DFT results

r2SCAN predicts that Ba3Sn2O7 (#65) (-1% biaxial strain in the (001) plane) (remark: doubtful: two programs disagree under PBEsol) has a unit-cell edge length b of 22.01 Å.

r²SCAN+D3(BJ) gives C2H9N4O4As (#9) (remark: doubtful: two programs disagree under rVV10) a unit-cell edge length b of 6.699 Å.